Simulation summary

Sr$_2$SnGeN (P2$_1$/m) was studied in r2SCAN+rVV10, where its shear modulus equals 31.4 GPa, its Young's modulus equals 77.8 GPa, its Poisson ratio equals 0.24, its density equals 5.04 g/cm³, its hydrostatic bulk modulus equals 48.9 GPa and its universal anisotropy index equals 0.49.
Within DFT-r2SCAN, OsSbS (P2$_1$/c) is found to have a shear modulus of 108 GPa and a Young's modulus of 265 GPa.